Simulation summary

| crystal | symmetry | functional | result |
|---|---|---|---|
| PdSn2 | Cmce | r²SCAN | conventional cell volume 526.1 Å³; number of formula units Z 8 |
| C15 LuRh$_2$ | #227 | LAK | conventional cell volume (24 atoms) 427.0 Å³; volume per atom 17.79 Å³ |
| LaNbO4 | P21 | r²SCAN | conventional cell volume (Z = 4) 329.5 Å³ |
| ZnB4Pb | Pmmm | GGA-PBEsol | conventional cell volume 67.82 Å³; number of formula units Z 1; volume per atom 11.30 Å³ |
| BaCoGa$_3$ | #221 | r²SCAN | conventional cell volume 102.6 Å³; number of atoms in the cell 5 |
| SnCdS$_2$ | #164 | WC | conventional cell volume 88.17 Å³; number of atoms in the cell 4; volume per atom 22.04 Å³ |
| Mg3MnVO5 | Cm | r2SCAN+U | conventional cell volume 391.6 Å³; number of formula units Z 4 |
| GaBiN | #166 | rev-vdW-DF2 | conventional cell volume (hexagonal axes) 343.7 Å³; number of atoms in the cell 18 |
| LuScCF$_2$ | #12 | BEEF-vdW | conventional cell volume 284.3 Å³; number of atoms in the cell 20 |
| Cs$_3$NaZn$_2$F$_9$ | #164 | r²SCAN | conventional cell volume (15 atoms) 237.9 Å³; volume per atom 15.86 Å³ |
| CaMgO$_2$ | #166 | r²SCAN | conventional cell volume (hexagonal axes) 137.2 Å³; number of formula units Z 3 |
| ZrSi$_2$ | #70 | r²SCAN | conventional cell volume 397.7 Å³; number of formula units Z 8 |
| WZ AlAs | - | r2SCAN+D4 | conventional cell volume 90.59 Å³; number of atoms in the cell 4; volume per atom 22.65 Å³ |
| Zr$_2$TiS$_3$H$_3$I$_3$ | #8 | r2SCAN+D3(BJ)-ATM | conventional cell volume 458.0 Å³; number of atoms in the cell 24; volume per atom 19.08 Å³ |
| ZnCuAl$_4$O$_8$ | #216 | MACE-MPA-0 (machine-learned potential) | conventional cell volume 547.6 Å³; number of formula units Z 4; volume per atom 9.779 Å³ |
| ZrTi$_3$Re$_8$ | #156 | PET-OMat-S (machine-learned potential) | conventional cell volume 200.4 Å³; number of formula units Z 1 |
| YGaO$_2$S | #99 | SevenNet-0 (machine-learned potential) | conventional cell volume 79.87 Å³; number of formula units Z 1 |
| AlBAsSb | #160 | GGA-PBEsol | conventional cell volume (hexagonal axes) 246.0 Å³; number of formula units Z 3 |
| Sr3Bi2Se4Te2 | R-3m | SevenNet-l3i5+D3(BJ) (machine-learned potential) | conventional cell volume (hexagonal axes) 1019 Å³; number of formula units Z 3; volume per atom 30.88 Å³ |
| CClOF3 | Cm | rev-vdW-DF2 | conventional cell volume (Z = 2) 222.7 Å³ |
| CrPd$_4$Au | #47 | PET-OMat-S (machine-learned potential) | conventional cell volume 93.00 Å³; number of atoms in the cell 6 |
| Zn$_2$MoO$_4$(TeO$_3$) | #4 | GGA-PBEsol | conventional cell volume 310.6 Å³; number of formula units Z 2 |
| Ca$_2$LaGaCu$_2$Se$_6$ | #6 | SevenNet-l3i5 (machine-learned potential) | conventional cell volume (12 atoms) 294.2 Å³ |
| Ba$_3$SrZr$_2$Nb$_2$O$_{12}$ | #107 | GGA-PBEsol | conventional cell volume 557.2 Å³; number of formula units Z 2 |